First-principles data

Cu2HgO4 in I41/a, Hg vacancy / r2SCAN with HSE06 band edges (remark: further charges may be stable) / classical nonradiative multiphonon (NMP) barrier for electron capture in charge state +2 0.01 eV